Within r2SCAN+rVV10, C6H5BrN2 (P21/c) is found to have an energy above the ground-state hull of 300 meV per atom, a cohesive energy per atom of 4.93 eV/atom and a theoretical density of 1.87 g/cm3. NaPb<sub>2</sub>NpBr<sub>8</sub> (#10) was studied in r2SCAN+U, where its energy above the ground-state hull equals 32 meV per atom and its theoretical density equals 5.05 g/cm3. Within r2SCAN, Sr5Ag2F12 (C2/m) is found to have an energy above the ground-state hull of 105 meV per atom, a cohesive energy per atom of 4.82 eV/atom and a theoretical density of 4.58 g/cm3. Li2MnBr6 (P-31m) was studied in r2SCAN+U+rVV10, where its energy above the ground-state hull equals 66 meV per atom and its theoretical density equals 4.04 g/cm3. Within r2SCAN, La<sub>2</sub>Tc<sub>2</sub>O<sub>7</sub> (#227) is found to have an energy above the ground-state hull of 0.0 meV per atom, a cohesive energy per atom of 6.34 eV/atom and a theoretical density of 6.62 g/cm3. Ag2ThF6 (#71) was studied in r2SCAN, where its energy above the ground-state hull equals 37 meV per atom, its cohesive energy per atom equals 4.84 eV/atom, its theoretical density equals 6.60 g/cm3 and its formation energy per atom including spin-orbit coupling equals -2.959 eV/atom. KAsH<sub>2</sub> (#59) was studied in r2SCAN, where its energy above the ground-state hull equals 1 meV per atom, its cohesive energy per atom equals 2.39 eV/atom and its theoretical density equals 2.22 g/cm3. Within r2SCAN+rVV10, C9H10BrNO (Cc) is found to have an energy above the ground-state hull of 261 meV per atom, a cohesive energy per atom of 4.74 eV/atom and a theoretical density of 1.70 g/cm3. CsPd2F5 (Imma) was studied in r2SCAN, where its energy above the ground-state hull equals 0.0 meV per atom, its cohesive energy per atom equals 3.54 eV/atom and its theoretical density equals 5.32 g/cm3. Within r2SCAN+U, SrPu(BO3)2 (R-3) is found to have an energy above the ground-state hull of 51 meV per atom and a theoretical density of 5.62 g/cm3. Within r2SCAN, TlCaIO<sub>6</sub> (#163) is found to have an energy above the ground-state hull of 8 meV per atom, a cohesive energy per atom of 3.69 eV/atom, a theoretical density of 6.17 g/cm3 and a formation energy per atom including spin-orbit coupling of -1.172 eV/atom. Within r2SCAN+U, FeGaF6 (#148) is found to have an energy above the ground-state hull of 7 meV per atom and a theoretical density of 4.12 g/cm3. Within r2SCAN, Na<sub>2</sub>Nb<sub>3</sub>F<sub>9</sub> (#12) is found to have an energy above the ground-state hull of 14 meV per atom, a cohesive energy per atom of 5.06 eV/atom and a theoretical density of 3.96 g/cm3. Within r2SCAN+rVV10, Li<sub>3</sub>NbSe<sub>4</sub> (#31) is found to have an energy above the ground-state hull of 59 meV per atom, a cohesive energy per atom of 3.94 eV/atom and a theoretical density of 3.60 g/cm3. Within r2SCAN+rVV10, TlAg<sub>2</sub>AlSe<sub>4</sub> (#82) is found to have an energy above the ground-state hull of 33 meV per atom, a cohesive energy per atom of 3.36 eV/atom, a theoretical density of 5.99 g/cm3 and a formation energy per atom including spin-orbit coupling of -0.454 eV/atom. C<sub>28</sub>H<sub>26</sub>N<sub>4</sub>NiS<sub>4</sub> (#2) was studied in r2SCAN+rVV10, where its energy above the ground-state hull equals 195 meV per atom, its cohesive energy per atom equals 4.98 eV/atom and its theoretical density equals 1.57 g/cm3. Within r2SCAN+U, K<sub>3</sub>PuI<sub>6</sub> (#14) is found to have an energy above the ground-state hull of 6 meV per atom and a theoretical density of 4.09 g/cm3. Cs<sub>4</sub>PbCd<sub>3</sub>Cl<sub>12</sub> (#229) was studied in r2SCAN+rVV10, where its energy above the ground-state hull equals 8 meV per atom, its cohesive energy per atom equals 3.15 eV/atom, its theoretical density equals 4.15 g/cm3 and its formation energy per atom including spin-orbit coupling equals -1.835 eV/atom. Within r2SCAN+U, NaPuWO<sub>4</sub>(SeO<sub>4</sub>) (#82) is found to have an energy above the ground-state hull of 55 meV per atom and a theoretical density of 6.88 g/cm3. Within r2SCAN+U, Mg3Fe4Mo6O24 (P-1) is found to have an energy above the ground-state hull of 75 meV per atom and a theoretical density of 4.31 g/cm3. Within r2SCAN, ZnS (P63mc) is found to have an energy above the ground-state hull of 0.0 meV per atom, a cohesive energy per atom of 3.19 eV/atom and a theoretical density of 4.13 g/cm3. When ZnS (α, P63mc) is measured, the density is 4.087 g/cm³. When ZnS (β, F-43m) is measured, the cohesive energy is 3.17 eV per atom (298 K). Within r2SCAN, CsNpSbO<sub>6</sub> (#74) is found to have an energy above the ground-state hull of 0.0 meV per atom, a cohesive energy per atom of 5.11 eV/atom, a theoretical density of 6.36 g/cm3 and a formation energy per atom including spin-orbit coupling of -2.399 eV/atom. Within r2SCAN+U, NaFe<sub>3</sub>V<sub>3</sub>O<sub>12</sub> (#1) is found to have an energy above the ground-state hull of 13 meV per atom and a theoretical density of 3.66 g/cm3. CuGaMo2O8 (C2/c) was studied in r2SCAN, where its energy above the ground-state hull equals 0.0 meV per atom, its cohesive energy per atom equals 5.28 eV/atom and its theoretical density equals 5.92 g/cm3.